Computed values

When Hf2Nb3 in R-3m is calculated with PBE, the volume of the conventional unit cell (hexagonal axes) is 295.1 Å³ and the number of atoms in the cell is 15. We ran r²SCAN+SOC on CdZnS2 in R3m, No. 160 and found that its volume of the conventional unit cell (hexagonal axes) is 536.8 Å³ and its number of atoms in the cell is 24.